Simulation summary

pyrochlore Gd2Ti2O7 (100) with a tetragonal ZnP2 (001) overlayer by r²SCAN+rVV10 with HSE06 band edges (remark: 4f levels left out) -> valence-band edge of the film above that of the substrate 2.06 eV, conduction-band edge of the film above that of the substrate -0.31 eV
LuCOB (Cm), at 300 K by r²SCAN -> lattice thermal conductivity κL 1.8 W m⁻¹ K⁻¹, CV 2.34 MJ/(m³ K)
gold dichloride (P-1) by HSE -> calculated Eg 1.42 eV
Tl2Ag2ZrSe4 (C2/m) by r²SCAN+rVV10 -> average Bader charge of Tl 0.57 e, average Bader charge of Ag 0.23 e, average Bader charge of Zr 2.04 e, average Bader charge of Se -0.91 e